PET-OMat-S (machine-learned potential) run on SrNiSn2Ge (strontium nickel tin germanide) [I4mm] finished: lowest zone-center optical phonon frequency (negative if imaginary) = 78.33 cm⁻¹
HSE12 run on potassium bisulfide (KHS) [P21/m] finished: lowest zone-center optical phonon frequency (negative if imaginary) = 55.60 cm⁻¹
r2SCAN meta-GGA run on Cd2ZnS3 (cadmium zinc sulfide) [P3m1] finished: lowest zone-center optical phonon frequency (negative if imaginary) = 37.36 cm⁻¹, κl,avg (300 K) = 8.213 W/(m K), κL perpendicular to c at room temperature = 8.088 W/(m K), c-axis κ_lat at room temperature = 8.463 W/(m K), isotopically pure lattice thermal conductivity κ_pure at room temperature, averaged over x, y and z = 8.537 W/(m K)
rVV10 run on Ga3BiSeTe5 [Cm] finished: lowest zone-center optical phonon frequency (negative if imaginary) = 16.84 cm⁻¹